r²SCAN with spin–orbit coupling predicts that antiperovskite Mn3PtN has a Pt orbital moment for magnetization along the c axis of 0.042 Bohr magnetons, a N orbital moment for magnetization along the c axis of -0.003 Bohr magnetons, a μ_orb of Pt (spins ∥ a) of 0.019 Bohr magnetons and a μ_orb of N (spins ∥ a) of -0.001 Bohr magnetons.